Simulation summary

Y3Rh8Bi (R3m) by DFT-r2SCAN → per-atom electron population of the occupied Bi(6p) states 3.0, barycentre of the filled part of the Bi 6p band referenced to the Fermi energy -4.38 eV
ordered Sr2.5Ca0.5Bi2 (C2/m) by r2SCAN+rVV10 → per-atom electron population of the occupied Bi(6s) states 1.8, barycentre of the filled part of the Bi 6s band referenced to the Fermi energy -10.71 eV, per-atom electron population of the occupied Bi(6p) states 4.9, barycentre of the filled part of the Bi 6p band referenced to the Fermi energy -2.17 eV
Hf2Zr7Rh2 (C2/m) by DFT-r2SCAN → per-atom electron population of the occupied Hf(5d) states 3.0, barycentre of the filled part of the Hf 5d band referenced to the Fermi energy -2.23 eV, per-atom electron population of the occupied Zr(4d) states 3.1, barycentre of the filled part of the Zr 4d band referenced to the Fermi energy -1.37 eV, per-atom electron population of the occupied Rh(4d) states 8.3, barycentre of the filled part of the Rh 4d band referenced to the Fermi energy -3.35 eV
C15H19AuClN3O (P-1) by r2SCAN+rVV10 → per-atom electron population of the occupied N(2p) states 3.2, centroid of the occupied N 2p PDOS (E_VBM = 0) -5.44 eV, per-atom electron population of the occupied H(1s) states 0.7, centroid of the occupied H 1s PDOS (E_VBM = 0) -5.01 eV, per-atom electron population of the occupied Au(5d) states 9.5, centroid of the occupied Au 5d PDOS (E_VBM = 0) -1.85 eV
Ti4SnC2Te (P-6m2) by DFT-r2SCAN → per-atom electron population of the occupied C(2p) states 3.4, barycentre of the filled part of the C 2p band referenced to the Fermi energy -3.62 eV, per-atom electron population of the occupied Te(5s) states 1.7, barycentre of the filled part of the Te 5s band referenced to the Fermi energy -12.84 eV, per-atom electron population of the occupied Te(5p) states 4.4, barycentre of the filled part of the Te 5p band referenced to the Fermi energy -4.62 eV
RbPb2F5 (Immm) by DFT-r2SCAN → per-atom electron population of the occupied F(2p) states 5.7, centroid of the occupied F 2p PDOS (E_VBM = 0) -2.62 eV
Y2Ni2Au (Cmmm) by DFT-r2SCAN → per-atom electron population of the occupied Y(4d) states 2.2, barycentre of the filled part of the Y 4d band referenced to the Fermi energy -2.45 eV, per-atom electron population of the occupied Ni(3d) states 8.9, barycentre of the filled part of the Ni 3d band referenced to the Fermi energy -1.89 eV, per-atom electron population of the occupied Au(5d) states 9.6, barycentre of the filled part of the Au 5d band referenced to the Fermi energy -4.93 eV
Rb2Pu2O7 (Imma) by r2SCAN+U → per-atom electron population of the occupied O(2p) states 4.5, centroid of the occupied O 2p PDOS (E_VBM = 0) -3.03 eV